Simulation summary

formula  symmetry  method  result
MgBeGe2As4  I-4, No. 82  DFT-PBEsol  cell volume (Z = 2) 352.4 Å³
ordered ScSe0.75S0.25  R-3m, No. 166  r2SCAN+rVV10  cell volume (hexagonal axes, 24 atoms) 468.5 Å³; volume per atom 19.52 Å³